{"formula": "PtRh3", "sg": "I4/mmm, No. 139", "xc": "WC", "unit cell volume [Å³]": 112.0, "number of atoms in the cell": 8}